Formula & Symmetry & Functional & Surface energy per unit area [J/m^2] \\
\hline
(0001)-oriented hexagonal HfSn₂ surface & P6₂22 & DFT-r2SCAN & 1.30 \\